{"compound": "C12H16N2NiO8", "space_group": "P-1", "method": "HSE", "theoretical least direct gap [eV]": 4.10}
{"compound": "film of PdSb2(100) [Pa-3] on Ca4Bi2O(001) [I4/mmm]", "method": "r2SCAN+rVV10", "shortest distance across [Å]": 2.96, "interface dipole [eV]": 0.85}
{"compound": "Co2Pd (10-10)", "space_group": "P-62m", "system": "slab thickness = 7.8 Å", "method": "r²SCAN", "surface energy [J/m2]": 1.91}
{"compound": "LaTiNbO6", "space_group": "Pna21", "method": "HSE", "theoretical least direct gap [eV]": 4.45, "theoretical band gap with spin-orbit coupling [eV]": 4.44}
{"compound": "Sr2CaPt2", "space_group": "P4/mbm", "method": "r²SCAN", "plasma frequency [eV]": 1.52, "rms Fermi velocity [×10⁵ m/s]": 3.62, "resistivity times mean free path [×10⁻¹⁶ Ω m²]": 79.7, "lowest plasma frequency [eV]": 1.35, "highest plasma frequency [eV]": 1.60, "resistivity times mean free path along best axis [×10⁻¹⁶ Ω m²]": 77.7}
{"compound": "Pnma LaGaO3(100) on I-42d CuGaSe2(110)", "method": "r2SCAN+rVV10 with HSE06 band edges", "valence offset (film less substrate) [eV]": -3.25, "conduction offset (film less substrate) [eV]": 0.894}
{"compound": "rhombohedral holmium oxide fluoride", "system": "negative charge carriers (e⁻)", "method": "HSE", "highest power factor over relaxation time (300 K) [×10¹⁰ W/(m K² s)]": 19, "highest power factor over relaxation time (600 K) [×10¹⁰ W/(m K² s)]": 36, "highest power factor over relaxation time (900 K) [×10¹⁰ W/(m K² s)]": 50}
{"compound": "ZrSiO4 (zirconium(IV) silicate)", "space_group": "I41/amd", "system": "complex formed by a N dopant on an O site and an Y dopant on a Zr site", "method": "r²SCAN", "remark": "the host may rearrange around N_O–Y_Zr(+1)", "metastable transition level above valence band (+2/+1) [eV]": 0.15}
{"compound": "La2Ir3AuSi4", "space_group": "P-4m2", "method": "r²SCAN", "electrons per atom (filled shells, Au 5d)": 9.5, "band centre from the Fermi level (filled shells, Au 5d) [eV]": -5.81, "electrons per atom (filled shells, Si 3p)": 2.8, "band centre from the Fermi level (filled shells, Si 3p) [eV]": -3.85}
{"compound": "C3H9IPb", "space_group": "P21/m", "method": "LDA", "remark": "doubtful", "hole mass (harmonic mean over directions) [m_e]": 3.168}
{"compound": "MoAs2 (molybdenum diarsenide)", "space_group": "C2/m", "system": "[001]–[010] shear strain: +6.75%", "method": "HSE", "theoretical band gap [eV]": 0.00, "lab value": "unstrained MoAs2 (C2/m): band gap = 0 eV (a metal, no gap)"}
{"compound": "C16H15NO4S", "space_group": "P-1", "method": "r2SCAN+rVV10 shifted to the HSE06 gap", "refractive index at long wavelengths": 1.79, "electronic permittivity": 3.21, "refractive index at 589 nm": 1.84, "birefringence at long wavelengths": 0.284, "birefringence at 589 nm": 0.322, "Abbe number": 21}
{"compound": "CuFe(PO4)2", "space_group": "R3", "method": "r2SCAN+U", "bulk over shear modulus": 2.90, "longitudinal sound speed [km/s]": 7.29, "transverse sound speed [km/s]": 3.54, "mean sound speed [km/s]": 3.98, "Debye temperature [K]": 521, "minimum lattice thermal conductivity [W/(m K)]": 1.5}
{"compound": "rhombohedral barium bismuth oxide", "system": "[1-100]–[0001] shear strain: +2.25%", "method": "GGA-PBEsol", "remark": "doubtful: the cells may differ in a second way, such as a distortion that only some of them made, so their differences needn't come from the stated change", "lowest optical phonon at the zone centre (negative if imaginary) [cm⁻¹]": 43.41}
{"compound": "Sb(SO4)F3", "space_group": "P212121", "method": "r2SCAN+rVV10", "mean Bader charge (Sb) [e]": 3.32, "mean Bader charge (S) [e]": 4.05, "mean Bader charge (O) [e]": -1.34, "mean Bader charge (F) [e]": -0.67}
{"compound": "La2Rh4Ge3", "space_group": "Cmce", "method": "r²SCAN", "colour CIELAB (L*)": 77, "colour CIELAB (a*)": -2, "colour CIELAB (b*)": 2, "colour CIELAB (C*)": 3}
{"compound": "AgCoPO4", "space_group": "P-1", "method": "r2SCAN+U", "rms displacement at 298 K (Ag, a) [Å]": 0.180, "rms displacement at 298 K (Ag, b) [Å]": 0.097, "rms displacement at 298 K (Ag, c) [Å]": 0.133, "rms displacement at 298 K (Co, a) [Å]": 0.096, "rms displacement at 298 K (Co, b) [Å]": 0.080, "rms displacement at 298 K (Co, c) [Å]": 0.082}
{"compound": "Ge3O4", "space_group": "Pbam", "system": "at a temperature of 300 K", "method": "r²SCAN", "median speed (heat carriers along the best direction) [km/s]": 2.8, "median lifetime (heat carriers along the best direction) [ps]": 9.5}
{"compound": "Cs5AgSb2", "space_group": "R-3m", "method": "r2SCAN+rVV10", "formation energy [eV/atom]": -0.55}
{"compound": "AgZnAsS3", "space_group": "Cc", "system": "holes", "method": "HSE06 + SOC", "Seebeck coefficient at 300 K (doping 1e+18 per cm³) [μV/K]": 600, "Seebeck coefficient at 300 K (doping 1e+19 per cm³) [μV/K]": 402, "Seebeck coefficient at 300 K (doping 1e+20 per cm³) [μV/K]": 212, "Seebeck coefficient at 300 K (doping 1e+21 per cm³) [μV/K]": 72}
{"compound": "Zn0.75Cd0.25O/Zn0.875Cd0.125O grown on Zn0.75Cd0.25O(10−10)", "method": "HSE06 + SOC", "remark": "this method failed a lab check: barrier for holes", "hole barrier from the first layer into the second [eV]": -0.019}
{"compound": "Nb2CP MAX phase", "system": "neutral Nb vacancy defect, Nb-rich growth conditions", "method": "r²SCAN", "unrelaxed formation energy [eV]": 3.88, "change of net moment [μB]": 0.0}
{"compound": "Cs2V2O6·H2O", "space_group": "Pbcm", "method": "r²SCAN", "field gradient Vzz (V) [×10²¹ V/m²]": -3.77, "field gradient's asymmetry (V)": 0.66, "quadrupole coupling size (V) [MHz]": 4.75, "highest NQR line (V) [MHz]": 0.970, "field gradient Vzz (H) [×10²¹ V/m²]": 3.64, "field gradient's asymmetry (H)": 0.11}
{"compound": "AgMg2GaSe4 (101)", "space_group": "I-42m", "system": "top layer a half-occupied layer of Ag, then Se, from the bulk band edges", "method": "r2SCAN+rVV10", "surface electron affinity [eV]": 3.98}